Crystal	Symmetry	Functional	E_above_hull [meV/atom]	Density [g/cc]	Formation energy with SOC [eV/atom]
MnSrI4	C2/m, monoclinic	r²SCAN+U+rVV10	43	4.54	-1.336